Zr2BiO2 (space group I4/mmm), (101) surface plane, Zr termination above O; r2SCAN; mean tensile surface stress (τ11 + τ22)/2: -0.4 N/m
MgHg2Te3 (space group Cc), (010) surface, ending in MgHgTe2 over Hg2Te2; r2SCAN+rVV10; mean tensile surface stress (τ11 + τ22)/2: 0.4 N/m